Task: estimate the DFT (r2SCAN) result for Ti₄Zn₂In₅ (space group P2/m).
Answer: mean Bader charge on titanium atoms 1.03 e, mean Bader charge on zinc atoms -0.78 e and mean Bader charge on indium atoms -0.51 e

Task: estimate the SevenNet-l3i5+D3(BJ) (machine-learned potential) result for a freestanding sheet of In₃Ga₃SSe₅ (space group Cm) (1 monolayer).
Answer: energy of cleavage 0.27 J/m^2

Q: What does DFT (r2SCAN) give for YIrGa₅ (space group P4/mmm)?
A: The Y 4d partial density of states at the Fermi level per eV per Y atom is 0.29, the Ir 5d partial density of states at the Fermi level per eV per Ir atom is 0.28, the Ga 4s partial density of states at the Fermi level per eV per Ga atom is 0.044 and the Ga 4p partial density of states at the Fermi level per eV per Ga atom is 0.19.

Q: What does hybrid DFT (HSE06) give for C₇H₁₄INaO₆ (space group C222₁)?
A: The calculated Eg (direct) is 6.23 eV, the bandgap calculated with spin–orbit coupling (SOC) is 6.02 eV and the calculated minimum direct band gap with spin-orbit coupling is 6.04 eV.

Q: What does DFT (r2SCAN) give for NbS (space group P-6m2) (absolute temperature 600 K) (remark: metallic, and in good metals electrons carry most of the heat; by r2SCAN, their part is 40 W/(m K) at 300 K; the lattice part leaves out scattering by electrons, so may be too high)?
A: The phononic part of the thermal conductivity is 13 W/m-K, the isotopically pure lattice thermal conductivity is 13 W/m-K, the κ_lat (grain size 100 nm) is 8.7 W/m-K, the lattice thermal diffusivity αL is 4.9 mm²/s, the volumetric heat capacity at constant volume is 2.56 MJ/(m³ K) and the specific-heat-weighted anharmonic phonon linewidth in percent of frequency is 1.5.

Q: What does DFT (r2SCAN) give for NaMnS₂ (space group Pmn2₁)?
A: The main component Vzz of the EFG tensor at Na is 0.50 ×10²¹ V/m², the quadrupole asymmetry parameter for sodium is 0.17, the Na NQCC (absolute value) is 1.25 MHz, the highest NQR transition frequency for Na is 0.629 MHz, the main component Vzz of the EFG tensor at Mn is 1.23 ×10²¹ V/m² and the quadrupole asymmetry parameter for manganese is 0.69.

Task: estimate the DFT (r2SCAN) result for Ge3SiO8 (space group P3221).
Answer: ΔE_hull 51 meV per atom, cohesive energy (E_coh) 5.32 eV/atom and theoretical density 3.88 g/cm3

Task: estimate the DFT (PBEsol) result for SrP (space group P-62m).
Answer: lowest Γ-point phonon frequency excluding acoustic modes (imaginary reported as negative) 104.8 1/cm, directionally averaged lattice thermal conductivity κL at 300 K 4.755 W/m-K, phonon thermal conductivity perpendicular to the c-axis at 300 K 4.708 W/m-K, κph ∥ c at 300 K 4.848 W/m-K and direction-averaged lattice contribution to the thermal conductivity at 300 K with every element isotopically pure 4.770 W/m-K

Q: What does PET-OMat-S (machine-learned potential) give for ordered NdNiGe₀.₅Si₀.₅ (space group P-6m2)?
A: The formation enthalpy is -0.71 eV/atom.

Task: estimate the DFT (r2SCAN) result for the (20-1) face of YSc₂ (space group C2/m) (terminated by 2 Sc over Y).
Answer: E_surf 1.18 J/m^2

Q: What does hybrid DFT (HSE06) give for CdAl₄S₇ (space group Pmn2₁)?
A: The calculated Eg (direct) is 3.92 eV and the bandgap calculated with spin–orbit coupling (SOC) is 3.81 eV.

Q: What does r²SCAN+rVV10 give for C₁₂H₈N₄O₁₄Pr₂ (space group C2/c)?
A: The occupation n_2p per N atom is 3.6, the occupied N 2p band centre relative to the VBM is -4.67 eV, the occupation n_1s per H atom is 0.5 and the occupied H 1s band centre relative to the VBM is -6.93 eV.

Q: What does DFT (r2SCAN) give for Mg₂Ni₃Al (space group P6₃/mmc)?
A: The distance between the nearest nickel and aluminum atoms is 2.40 Å, the minimum Ni–Ni interatomic distance is 2.40 Å and the distance between the nearest magnesium and nickel atoms is 2.76 Å.

Task: estimate the DFT (r2SCAN) result for Zr2GaSb (space group P21/m).
Answer: intensity reflection coefficient at 450 nm 44 %, intensity reflection coefficient at 550 nm 49 %, intensity reflection coefficient at 633 nm 52 % and intensity reflection coefficient at 650 nm 52 %

Task: estimate the r²SCAN+rVV10 result for KInSn₂Br₆ (space group C2/c).
Answer: main component Vzz of the EFG tensor at K 1.35 ×10²¹ V/m², quadrupole asymmetry parameter for potassium 0.21, K NQCC (absolute value) 1.96 MHz, highest NQR transition frequency for K 0.989 MHz, main component Vzz of the EFG tensor at In -2.57 ×10²¹ V/m² and quadrupole asymmetry parameter for indium 0.67

Q: What does r²SCAN+rVV10 give for the (111) surface of BaS3 (space group P21212) (ending in S over BaS and, on the other side, ending in S over Ba)?
A: The mean specific surface energy is 0.41 J/m^2 and the average of the principal surface stresses (mean of both faces, tension positive) is 0.2 N/m.

Task: estimate the PET-OMat-S (machine-learned potential) result for ScTaPd₆ (space group Amm2).
Answer: Hill-averaged shear modulus GH 85.04 GPa, Hill Young's modulus EH 217.1 GPa, highest Gamma-point phonon wavenumber of the calculated cell 220.9 1/cm, ΔE relative to the P4/mmm configuration -2.104 meV per atom, Poisson's ratio (Voigt–Reuss–Hill average) 0.277 and longitudinal wave speed cL in a polycrystal 4.917 km/s

Task: estimate the SevenNet-l3i5 (machine-learned potential) result for Zn at the Al position in Ta₅Al₃C (space group P-31m) (1-in-18 replacement).
Answer: substitution energy 0.71 eV

Task: estimate the r²SCAN+rVV10 result for C₈H₁₂ClNO₆ (space group P-1).
Answer: density-of-states mass of conduction electrons 17 m_e, effective DOS Nc (T = 300 K) 1.8e+21 cm^-3, ΔE to next CB 0.00 eV, effective hole mass 12 m_e, hole density-of-states effective mass 9.8 m_e and Nv at 300 K 7.7e+20 cm^-3

Q: What does GW (G0W0@r²SCAN) give for C₂I₄O₂Pt₂ (space group C2/c) (P = 4 GPa)?
A: The calculated Eg^dir is 2.673 eV.

Q: What does DFT (r2SCAN) give for Cu4Zr2Se3S3 (space group Cm) (-1.5% biaxial strain in the (001) plane)?
A: The lattice constant a is 18.77 Å, the lattice parameter b is 3.754 Å, the unit cell dimension c is 6.805 Å, the theoretical density is 5.374 g/cm3, the mean nearest-neighbor separation is 2.334 Å and the shortest center-to-vertex distance in the S coordination polyhedron is 2.248 Å.

Q: What does hybrid DFT (HSE06) give for cubic perovskite BaSiO₃ (remark: doubtful)?
A: The lowest Γ-point phonon frequency excluding acoustic modes (imaginary reported as negative) is -68.23 1/cm.

Q: What does hybrid DFT (HSE06) give for Sn at the Hf position in Al–Hf–O glass (25 at.% Al, 12.5 at.% Hf and 62.5 at.% O) (avg. over sites) (remark: this method missed its lab check; a learned potential made the glass)?
A: The unrelaxed charge transition level from E_VBM, 0 → -1 in the 0 geometry is 5.76 eV, the vertical transition level (0 → -1), depth below the conduction band minimum is 0.02 eV, the unrelaxed charge transition level from E_VBM, -1 → 0 in the -1 geometry is 2.65 eV, the vertical transition level (-1 → 0), depth below the conduction band minimum is 3.08 eV, the unrelaxed charge transition level from E_VBM, -1 → -2 in the -1 geometry is 5.30 eV and the vertical transition level (-1 → -2), depth below the conduction band minimum is 0.43 eV.

Task: estimate the DFT (r2SCAN) result for SrRuO₃ (space group C2/c).
Answer: formation enthalpy -1.92 eV/atom